DFT results

Calculations on TaTi2Sr3O9 in P-3c1 with r²SCAN yield a unit cell volume of 370.5 Å³ and a number of formula units Z of 2.
With PET-OMat-S+D3(BJ) (machine-learned potential), we obtain for SbSI in Pnma a unit cell volume (Z = 4) of 346.6 Å³ and a volume per atom of 28.88 Å³.
With r2SCAN+rVV10, we obtain for SnZrS4 in P-3m1 a unit cell volume of 137.5 Å³, a number of formula units Z of 1 and a volume per atom of 22.91 Å³.
Calculations on Cu4Pd2AuSn in Amm2 with PET-MAD-S 1.6 (machine-learned potential) yield a unit cell volume (Z = 2) of 229.0 Å³.
With r2SCAN+SOC, we obtain for AlTa in P213 a unit cell volume (Z = 4) of 136.8 Å³.
With r²SCAN, we obtain for K3H2F in Immm a unit cell volume (Z = 2) of 252.0 Å³ and a volume per atom of 21.00 Å³.
Calculations on Zr2AuZn in P4/mmm with SevenNet-0 (machine-learned potential) yield a unit cell volume of 77.32 Å³ and a number of atoms in the cell of 4.
Calculations on Cd4RhY in F-43m with LDA yield a unit cell volume (Z = 4) of 454.6 Å³.